Calculated properties

[r²SCAN] Zr6NiSe2 (P-62m): reflectance (450 nm) = 51 %, reflectance (550 nm) = 55 %, reflectance (633 nm) = 57 %, reflectance (650 nm) = 57 %
[r²SCAN+rVV10] C13H11CdCl2NO5 (P21): volume = 10.6 Å³/atom
[r²SCAN+U shifted to the HSE06 gap] CoVO4 (Cmcm): refractive index at 589 nm (along a) = 2.37, refractive index at 589 nm (along b) = 2.49, refractive index at 589 nm (along c) = 2.46
[HSE06 with spin–orbit coupling] NiN2Se2 (C2/m): undoped Seebeck coefficient (best conducting, 300 K) = 82 μV/K, undoped Seebeck coefficient (best conducting, 600 K) = -17 μV/K, undoped Seebeck coefficient (best conducting, 900 K) = -43 μV/K, undoped Seebeck coefficient (second, 600 K) = -33 μV/K, undoped Seebeck coefficient (second, 900 K) = -54 μV/K
[r²SCAN] AgIn4Bi (C2/m): states at the Fermi level per eV per atom of its element (Ag 4d) = 0.046, states at the Fermi level per eV per atom of its element (In 5s) = 0.12, states at the Fermi level per eV per atom of its element (In 5p) = 0.26, states at the Fermi level per eV per atom of its element (Bi 6s) = 0.041, states at the Fermi level per eV per atom of its element (Bi 6p) = 0.51
[r²SCAN] Ti6TaSn (Amm2): electrons per atom (filled shells, Ti 3d) = 2.9, band centre from the Fermi level (filled shells, Ti 3d) = -1.37 eV, electrons per atom (filled shells, Ta 5d) = 4.1, band centre from the Fermi level (filled shells, Ta 5d) = -1.66 eV, electrons per atom (filled shells, Sn 5s) = 1.3, band centre from the Fermi level (filled shells, Sn 5s) = -8.41 eV
[r²SCAN] Ti5TaC3 (C2/m), (010) slab: surface energy = 2.62 J/m2
[r²SCAN] Ca5Pd4In (P4/mmm): elastic constant (C11) = 83.8 GPa, elastic constant (C12) = 38.0 GPa, elastic constant (C13) = 47.8 GPa, elastic constant (C33) = 58.6 GPa, elastic constant (C44) = 26.7 GPa, elastic constant (C66) = 30.9 GPa
[r²SCAN] PbNb6Se16 (Amm2): density of states within about 0.4 eV of the Fermi level = 0.425 states/eV per atom
[r²SCAN] Nb3B4 (Immm), (001) slab, Nb-terminated, with B beneath: surface energy = 3.22 J/m2
[r²SCAN] Ti2AgAl (P4/mmm): mean Bader charge (Ti) = 0.94 e, mean Bader charge (Ag) = -1.02 e, mean Bader charge (Al) = -0.86 e
[r²SCAN] WRe4Al4 (I4/mmm): shear modulus = 151 GPa, Young's modulus = 376 GPa
[DD-RSH-CAM] Ba2CaC6O6N6 (R-3), N vacancy (remark: further charges may be stable): transition level above valence band (+1/0) = 4.28 eV, transition level below conduction band (+1/0) = 3.53 eV, transition level above valence band (0/-1) = 5.46 eV, transition level below conduction band (0/-1) = 2.35 eV
[PET-MAD-S 1.6+D3(BJ) (machine-learned potential)] hexagonal tungsten silicide, (10-10) biaxial strain, ε∥ = +2%, ε⊥ = 0: energy relative to the unstrained cell = 17.08 meV/atom, mean in-plane stress, positive in tension = 10.02 GPa
[MS2] WTa5Ag2 (P-4m2): density of states within about 0.2 eV of the Fermi level = 1.405 states/eV per atom
[r²SCAN] Mo2Cr2C3 (C2/m): mean distance from the Mo site to its 5 nearest neighbours = 2.156 Å
[GGA-PBEsol] Ti5In2 (C2/m), neutral Ti-site vacancy (V_Ti) (site 2 of 3), cell size N_atoms = 28: density of states within about 0.4 eV of the Fermi level = 1.220 states/eV per atom
[r²SCAN] Zr4Pd2N (Fd-3m), (210) surface: surface energy = 2.08 J/m2
[r²SCAN] LaCoPdAs2 (P4/nmm): elastic constant (C11) = 206 GPa, elastic constant (C12) = 76.6 GPa, elastic constant (C13) = 94.4 GPa, elastic constant (C33) = 212 GPa, elastic constant (C44) = 71.6 GPa, elastic constant (C66) = 46.8 GPa
[r²SCAN+rVV10] K8I3Br4Cl (R-3m): field gradient Vzz (I) = -2.69 ×10²¹ V/m², field gradient's asymmetry (I) = 0.26, quadrupole coupling size (I) = 44.7 MHz, highest NQR line (I) = 13.2 MHz, field gradient Vzz (Cl) = 0.86 ×10²¹ V/m², field gradient's asymmetry (Cl) = 0.00
[r²SCAN+rVV10] Pnma SrZnO2(001) on Fd-3m MgAl2O4(111): work of separation = 2.45 J/m², shortest distance across = 1.75 Å, interface dipole = 1.30 eV
[r²SCAN] CaPd6Au6 (Immm): volume = 17.6 Å³/atom
[r²SCAN+rVV10 with HSE06 band edges] P63mc CdSe(10-10) on C2/c SrSiO3(10-1): valence offset (film less substrate) = 2.23 eV, conduction offset (film less substrate) = -2.77 eV
[r²SCAN+D4] tetragonal CsAuBr3 perovskite (I4/mmm): lattice constant a = 7.739 Å, lattice constant c = 11.410 Å [lab value: a = 7.759, c = 11.308 Å (tetragonal distorted perovskite, powder X-ray diffraction)]